Task: estimate the r2SCAN+rVV10 result for In1 N1 Sr2 [Cmcm].
Answer: ρλ product along the least favorable axis 209 ×10⁻¹⁶ Ω m²